First-principles data

Calculations on RbLi4La [P6/mmm, #191] with DFT (LDA) yield a cell volume of 198.2 Å³, a number of formula units Z of 1 and a volume per atom of 33.03 Å³.

Calculations on In2Ga2AsP3 [C2] with SCAN+rVV10 yield a cell volume V of 371.3 Å³, a number of formula units Z of 2 and a volume per atom of 23.21 Å³.

Calculations on orthorhombic C$_2$HgN$_2$O$_2$ [Cmce] with vdW-DF-cx yield a unit-cell volume (Z = 4) of 417.2 Å³ and a volume per atom of 14.90 Å³.

With r2SCAN+rVV10, we obtain for Sn17GeSe36 [P-3m1] a unit cell volume of 1413 Å³, a number of atoms in the cell of 54 and a volume per atom of 26.16 Å³.

Calculations on Pt3NiGe2Si2 [Pm] with DFT-PBEsol yield a cell volume of 237.7 Å³ and a number of formula units Z of 2.

With DFT-PBE, we obtain for ZnHF [F-43m] a volume of the unit cell (Z = 4) of 122.8 Å³ and a volume per atom of 10.23 Å³.

Calculations on hexagonal uranium rhenium boride UReB$_3$ [P6$_3$/mmc] with MACE-MPA-0 (machine-learned potential) yield a volume of the unit cell (10 atoms) of 114.7 Å³.

Calculations on tetragonal indium vanadium oxide InVO$_4$ [I4$_1$/a] with PET-OMAD-S (machine-learned potential) yield a cell volume V of 261.9 Å³ and a number of atoms in the cell of 24.

With DFT-r2SCAN, we obtain for hexagonal AsS$_4$Zr$_6$ [P$\bar{6}$2m] a unit cell volume of 215.9 Å³ and a number of atoms in the cell of 11.

Calculations on monoclinic Dy$_2$OS$_2$ [P2$_1$/c] with DFT-r2SCAN yield a unit cell volume (20 atoms) of 383.8 Å³.

With DFT-r2SCAN, we obtain for monoclinic AgGe$_2$P$_3$ [Cm] a unit cell volume (12 atoms) of 250.8 Å³.

Calculations on BaSrZrTiO6 [Pmmm] with rigid-ion Morse (force field) yield a cell volume of 134.9 Å³, a number of formula units Z of 1 and a volume per atom of 13.49 Å³.

With DFT-r2SCAN, we obtain for orthorhombic ordered Ba$_{0.5}$Ca$_{2.5}$SiO [Imm2] a unit cell volume of 453.6 Å³ and a number of atoms in the cell of 20.

With DFT-PBE, we obtain for monoclinic yttrium hafnium zirconium oxide Y$_2$HfZrO$_7$ [Cm] a volume of the unit cell of 606.5 Å³ and a number of formula units Z of 4.

With DFT-HSE06, we obtain for monoclinic AtCaHO [C2/m] a unit cell volume of 365.6 Å³ and a number of formula units Z of 4.

With DFT-r2SCAN, we obtain for monoclinic yttrium americium fluoride Y$_2$AmF$_8$ [C2/m] a cell volume V (Z = 2) of 295.2 Å³.